| crystal | space group | case | theory | result |
|---|---|---|---|---|
| FrNiO8Se2 | P-1 | - | r²SCAN+U | Neel temperature 2.4 K; mean field temperature 5.2 K; Curie Weiss temperature -0.68 K; magnon bandwidth 3.6 meV; fastest magnon speed 1.4 km/s |
| AgF6Sb | Ia-3 | Sr replacing Ag (Sr_Ag) | r²SCAN with HSE06 band edges | unpaired electrons (charge +1) 0.00; unpaired electrons (charge 0) 1; unpaired electrons (charge -1) 0.00 |